Task: estimate the r²SCAN result for Ni2Pd3Zn [Cmmm].
Answer: unit cell volume 319.9 Å³, number of formula units Z 4 and volume per atom 13.33 Å³